PET-OMat-S (machine-learned potential) predicts that orthorhombic Zr3C4 (Immm, orthorhombic) has a conventional cell volume (Z = 2) of 171.3 Å³.